Computed values

According to r²SCAN, Ba3LaNb2O9 (P-3m1) has a D(E_F) of 0.28 per eV per atom.

At the r²SCAN level, ZrTi2GaC (P4/mmm) shows a D(E_F) of 0.44 per eV per atom.

At the r²SCAN level, CaCuSn2 (Cmcm) shows a D(E_F) of 0.32 per eV per atom.

At the r²SCAN level, FeAgZn6 (P4/mmm) shows a D(E_F) of 0.35 per eV per atom.

According to r²SCAN, Mg6Ag2Al (Immm) has a D(E_F) of 0.32 per eV per atom.

At the r²SCAN level, CaPd2Sn3 (C2/m) shows a D(E_F) of 0.32 per eV per atom.

According to r²SCAN, Ca2LaGeN (P4/mmm) has a D(E_F) of 0.022 per eV per atom.

According to r²SCAN, Tb2Fe17N3 (R-3m) has a D(E_F) of 0.41 per eV per atom.

At the r²SCAN level, MnSi2 (P4/mmm) shows a D(E_F) of 0.35 per eV per atom.

According to r²SCAN, Sr2Pd7ZnP3 (I-4m2) has a D(E_F) of 0.39 per eV per atom.

According to r²SCAN, Sc3Zn2Ga (P-3m1) has a D(E_F) of 0.74 per eV per atom.

At the r²SCAN level, Nb3S5 (P1) shows a D(E_F) of 0.057 per eV per atom.

According to r²SCAN, Zr3Rh (I-42m) has a D(E_F) of 1.13 per eV per atom.

At the r²SCAN level, Ba2Pd5Sb (I4mm) shows a D(E_F) of 0.48 per eV per atom.

According to r²SCAN, MgZrRhPt (F-43m) has a D(E_F) of 0.62 per eV per atom.